Calculated properties

| formula | symmetry | case | functional | AMSET-calculated hole mobility μh at 600 K [cm²/(V s)] | hole mobility μh at 600 K along the second-highest-mobility axis (AMSET) [cm²/(V s)] | fraction of hole scattering due to polar phonons in the pure crystal at 600 K [%] | Fröhlich scattering rate for holes in the pristine material at 600 K [per ps] | hole drift mobility μ computed using AMSET at a carrier density of 10¹⁹ cm⁻³ and 600 K [cm²/(V s)] | AMSET electrical conductivity at 600 K for a hole concentration of 10¹⁹ cm⁻³ [S/cm] |
|---|---|---|---|---|---|---|---|---|---|
| InGeTe3 | R-3 | temperature: 600, bands: hse06, carriers: holes, doping: 19 | AMSET without the carriers' screening of phonons (r²SCAN's bands fitted to HSE06's, with spin-orbit coupling) | 48 | 69 | 93 | 79.5 | 37 | 59 |